LiFeCl₄ in I4̄ was studied in HSE06 (remark: doubtful: it relaxed to a cell whose proportions differ from the given one's by over 8%), where its cell volume (Z = 2) equals 367.0 Å³.

Pb₄ZnSe₅ in I4/mmm was studied in LDA, where its unit-cell volume equals 529.8 Å³ and its number of atoms in the cell equals 20.

Within MACE-MPA-0 (machine-learned potential), Cu₃SbSe₄ in I4̄2m is found to have a cell volume V of 377.7 Å³ and a number of atoms in the cell of 16.

LaPtSi in I4₁md was studied in WC, where its cell volume V equals 262.5 Å³ and its number of atoms in the cell equals 12.

HfZr3Si4 in Pmmm was studied in PBE, where its cell volume equals 145.7 Å³ and its number of atoms in the cell equals 8.

Within r2SCAN, Sc5Ti3N8 in R-3m is found to have a volume of the unit cell (hexagonal axes, Z = 3) of 505.9 Å³ and a volume per atom of 10.54 Å³.

Within r2SCAN+U, K₄MnNp₃O₁₂ in Im3̄m is found to have a volume of the conventional unit cell (40 atoms) of 598.8 Å³.

Sc₂GaAlO₆ in Cm was studied in LDA, where its unit cell volume equals 212.3 Å³ and its number of formula units Z equals 2.